Q: What does r2SCAN+rVV10 give for orthorhombic Sr(H₂S)(SH)₂ (Pmc2₁, No. 26)?
A: The energy above hull is 0.0 meV/atom, the cohesive energy is 3.32 eV/atom and the density is 2.30 g/cm³.

Q: What does r2SCAN+rVV10 give for triclinic C₁₂H₂₃BrO₃ (P1̄, No. 2)?
A: The energy above hull is 125 meV/atom, the cohesive energy is 4.29 eV/atom and the density is 1.49 g/cm³.

Q: What does r2SCAN+U give for monoclinic TlPuVO₆ (C2, No. 5)?
A: The energy above hull is 90 meV/atom and the density is 6.00 g/cm³.

Q: What does r2SCAN+rVV10 give for triclinic C₄H₁₀N₈O₆Sr (P1̄, No. 2)?
A: The energy above hull is 248 meV/atom, the cohesive energy is 4.48 eV/atom and the density is 2.18 g/cm³.

Task: estimate the r2SCAN+U result for monoclinic VP₂O₇ (P2₁/c, No. 14).
Answer: energy above hull 0.0 meV/atom and density 2.93 g/cm³

Q: What does r2SCAN+U give for rhombohedral NiAuF₆ (R3̄, No. 148)?
A: The energy above hull is 48 meV/atom, the density is 6.12 g/cm³ and the formation energy with spin-orbit coupling is -1.535 eV/atom.

Task: estimate the r2SCAN result for monoclinic BiSbO₃ (C2/c, No. 15).
Answer: energy above hull 114 meV/atom, cohesive energy 3.93 eV/atom, density 7.31 g/cm³ and formation energy with spin-orbit coupling -1.152 eV/atom

Q: What does r2SCAN give for cubic Co₅GaS₈ (F4̄3m, No. 216)?
A: The energy above hull is 20 meV/atom, the cohesive energy is 4.15 eV/atom and the density is 4.77 g/cm³.

Q: What does r2SCAN give for monoclinic NaAsP₂O₈ (C2/m, No. 12)?
A: The energy above hull is 17 meV/atom, the cohesive energy is 4.79 eV/atom and the density is 3.41 g/cm³.

Task: estimate the r2SCAN result for Eu3MgTa2O9 (P-3m1).
Answer: energy above hull 4 meV/atom, cohesive energy 6.58 eV/atom, density 8.56 g/cm³ and formation energy with spin-orbit coupling -3.255 eV/atom

Q: What does r2SCAN+rVV10 give for C15H17Cl2NO (Cc)?
A: The energy above hull is 247 meV/atom, the cohesive energy is 4.70 eV/atom and the density is 1.49 g/cm³.

Q: What does r2SCAN give for monoclinic Tl₂Ti₂O₇ (C2/m, No. 12)?
A: The energy above hull is 61 meV/atom, the cohesive energy is 5.16 eV/atom, the density is 6.37 g/cm³ and the formation energy with spin-orbit coupling is -2.098 eV/atom.

Task: estimate the r2SCAN+U+rVV10 result for triclinic C₂H₉CoNO₇P₂ (P1̄, No. 2).
Answer: energy above hull 89 meV/atom and density 2.42 g/cm³

Q: What does r2SCAN+rVV10 give for RbNa2LaBr6 (R3)?
A: The energy above hull is 62 meV/atom, the cohesive energy is 3.62 eV/atom and the density is 3.64 g/cm³.

Q: What does r2SCAN give for orthorhombic RbSc₃O₅ (Pnma, No. 62)?
A: The energy above hull is 0.0 meV/atom, the cohesive energy is 6.47 eV/atom and the density is 3.97 g/cm³.

Task: estimate the r2SCAN+rVV10 result for triclinic C₁₈H₁₈N₂O₆ (P1̄, No. 2).
Answer: energy above hull 214 meV/atom, cohesive energy 5.01 eV/atom and density 1.50 g/cm³